DFT results

RuCoCuAl (space group P4mm, No. 99) by PBEsol → elastic constant C12 181.7 GPa, elastic constant C13 180.5 GPa, elastic constant C33 271.8 GPa, elastic constant C44 151.1 GPa, largest spin moment on one atom 1.056 μB, Poisson's ratio (Hill average) 0.319